Simulation summary

We ran r2SCAN with HSE06 band edges on interstitial O in rhombohedral Ca3SiO5 in R3m (remark: further charges may be stable; The perfect crystal gains by a distortion that a defect or a carrier set off in another calculation, so it is probably unstable at 0 K, and these numbers are for the undistorted form) and found that its (−2/0) defect level above the top of the valence band is 2.08 eV and its (−2/0) defect level below the bottom of the conduction band is 2.74 eV.

When a pair made of the O vacancy and a Be-for-Ga substitution in beta-gallium sesquioxide in C2/m is calculated with HSE06, the (−1/+1) defect level above the top of the valence band is 3.57 eV and the (−1/+1) defect level below the bottom of the conduction band is 0.62 eV.

When an O-for-N substitution in TiSrN2 in P4/nmm (site 2c at 0.25 0.25 0.68) is calculated with HSE06 (remark: further charges may be stable), the (0/+1) defect level above the top of the valence band is 1.96 eV and the (0/+1) defect level below the bottom of the conduction band is 0.00 eV.

When a K-for-Ba substitution in Ba3Bi2P4O16 in C2/c (site 8f at 0.22 0.06 0.77) is calculated with DD-RSH-CAM (remark: further charges may be stable), the (−1/0) defect level above the top of the valence band is 2.13 eV and the (−1/0) defect level below the bottom of the conduction band is 5.27 eV.